Computed values

Crystal & Space group & System & Method & Result \\
\hline
pseudocubic Si3P4 & P-43m & - & PET-OMAD-S (machine-learned potential) & arithmetic mean of the Voigt and Reuss shear moduli 52.31 GPa; VRH-averaged elastic modulus E 126.3 GPa; elastic stiffness c11 119.8 GPa; elastic stiffness c12 48.01 GPa; elastic stiffness c44 67.32 GPa; Hill-averaged Poisson ratio 0.207 \\
monoclinic ScSeF & C2/m & lattice fixed to that of InSeF & SevenNet-0+D3(BJ) (machine-learned potential) & arithmetic mean of the Voigt and Reuss shear moduli 14.12 GPa; VRH-averaged elastic modulus E 36.73 GPa; Hill-averaged Poisson ratio 0.301 \\
tetragonal Y$_{4}$Au$_{3}$Sb & I4/mmm & - & PET-MAD-S 1.6 (machine-learned potential) & arithmetic mean of the Voigt and Reuss shear moduli 23.08 GPa; VRH-averaged elastic modulus E 62.86 GPa; elastic stiffness c11 107.4 GPa; elastic stiffness c12 59.66 GPa; elastic stiffness c13 59.32 GPa; elastic stiffness c33 111.3 GPa \\
Cd2Mg4S2Te3Se & Cm & - & PET-OMAD-S (machine-learned potential) & arithmetic mean of the Voigt and Reuss shear moduli 13.48 GPa; VRH-averaged elastic modulus E 36.62 GPa; maximum zone-centre vibrational frequency of the computational cell 348.8 cm^-1; Hill-averaged Poisson ratio 0.359; longitudinal wave velocity of the polycrystalline aggregate 3.867 km s⁻¹; polycrystalline shear wave velocity 1.815 km s⁻¹ \\
orthorhombic iridium monosilicide & - & - & r2SCAN & arithmetic mean of the Voigt and Reuss shear moduli 99.10 GPa; VRH-averaged elastic modulus E 260.1 GPa; Hill-averaged Poisson ratio 0.312; longitudinal wave velocity of the polycrystalline aggregate 5.310 km s⁻¹; polycrystalline shear wave velocity 2.773 km s⁻¹; Debye temperature derived from elastic moduli 381.5 K \\
trigonal Zr$_{2}$N$_{2}$S & P$\bar{3}$m1 & - & PBEsol & arithmetic mean of the Voigt and Reuss shear moduli 84.12 GPa; VRH-averaged elastic modulus E 216.6 GPa; elastic stiffness c11 287.7 GPa; elastic stiffness c12 147.1 GPa; elastic stiffness c13 102.2 GPa \\
orthorhombic TaNb$_{2}$Co$_{6}$Ga$_{3}$ & Immm & - & MACE-MPA-0 (machine-learned potential) & arithmetic mean of the Voigt and Reuss shear moduli 56.02 GPa; VRH-averaged elastic modulus E 154.7 GPa; maximum zone-centre vibrational frequency of the computational cell 241.8 cm^-1; energy of mixing ΔE$_{mix}$ (reference states: TaCo$_{2}$Ga and NbCo$_{2}$Ga, both in space group Fm$\bar{3}$m) -2.116 meV atom⁻¹; Hill-averaged Poisson ratio 0.381; longitudinal wave velocity of the polycrystalline aggregate 5.428 km s⁻¹ \\
orthorhombic FeCoPtNi$_{5}$ & Pmm2 & - & PET-OMat-S (machine-learned potential) & arithmetic mean of the Voigt and Reuss shear moduli 90.60 GPa; VRH-averaged elastic modulus E 234.9 GPa; Hill-averaged Poisson ratio 0.297; longitudinal wave velocity of the polycrystalline aggregate 5.381 km s⁻¹; polycrystalline shear wave velocity 2.894 km s⁻¹; Debye temperature derived from elastic moduli 425.2 K \\